- VSnMnO$_{6}$ [P2/c, #13]: r2SCAN+U cell volume per atom 10.6 A^3/atom